[r2SCAN+U] CeCr4Am3O12 in Pm: enthalpy of formation = -2.97 eV/atom
[r2SCAN+rVV10] Ba2RhInN in P4/mmm: Bader partial charge averaged over Ba sites = 1.16 e, Bader partial charge averaged over Rh sites = -0.21 e, Bader partial charge averaged over In sites = -0.88 e, Bader partial charge averaged over N sites = -1.23 e
[DFT (r2SCAN)] CrNiPd4 in C2/m: distance between the nearest nickel and palladium atoms = 2.66 angstrom, distance between the nearest chromium and palladium atoms = 2.67 angstrom
[DFT (r2SCAN)] Fe6CoPt5 in Immm: Fe 3d contribution to N(E_F) in states per eV per Fe atom = 0.95, Co 3d contribution to N(E_F) in states per eV per Co atom = 0.48, Pt 5d contribution to N(E_F) in states per eV per Pt atom = 0.23